SrAl4S7 [C2/c] was studied in DD-RSH-CAM, where its computed bandgap equals 4.77 eV. Within DFT (r2SCAN), Ag2 Mg2 Y1 [P-3m1, no. 164] is found to have a bare intraband plasma frequency ħω_p of 4.88 eV, a minimum Drude plasma frequency over polarization directions of 4.27 eV, an energy of the lowest plasmon mode of 10.00 eV, a −ε′/ε″ (633 nm) of 0.32, a solar absorptance of an opaque sample of 40 % and a fraction of daylight transmitted by a 10-nm-thick film of 32 %. Within DFT-PBEsol, F2 In1 Lu1 O2 [Pc, no. 7] is found to have a mean electronic dielectric constant ε∞ of 3.642 and a mean long-wavelength refractive index of 1.909. Ba1 La2 O7 Sc2 [P4_2/mnm, no. 136] (at 300 K) was studied in DFT (r2SCAN), where its frequency at 50% cumulative lattice thermal conductivity for 100 nm grains equals 60 cm⁻¹ and its frequency at 90% cumulative lattice thermal conductivity for 100 nm grains equals 325 cm⁻¹.